First-principles data

Within r2SCAN meta-GGA, Ba3Au2Sn7 (space group Cmmm) is found to have a unit cell volume (24 atoms) of 719.0 Å³. Within r2SCAN meta-GGA, AcBaN4 (space group C2/m) is found to have a unit cell volume of 205.9 Å³ and a number of atoms in the cell of 12. Within DFT (PBEsol), TiZrO4 (space group Pc) is found to have a unit cell volume of 130.0 Å³ and a number of atoms in the cell of 12. Within DFT (PBEsol), GaNi4Sc5 (space group P4/mmm) is found to have a unit cell volume (10 atoms) of 158.2 Å³. Within DFT (PBEsol), HfCa4N4 (space group P-1) is found to have a unit-cell volume (18 atoms) of 297.0 Å³. Rh2Ni (space group C2/m) was studied in SevenNet-0 (machine-learned potential), where its unit cell volume (12 atoms) equals 159.7 Å³. Within r2SCAN+SOC, Al6Hf2Y (space group P6/mmm) is found to have a volume of the conventional unit cell of 165.6 Å³, a number of atoms in the cell of 9 and a volume per atom of 18.39 Å³. calcite-type AlBO3 was studied in r2SCAN meta-GGA, where its cell volume (hexagonal axes, Z = 6) equals 237.4 Å³ and its volume per atom equals 7.913 Å³.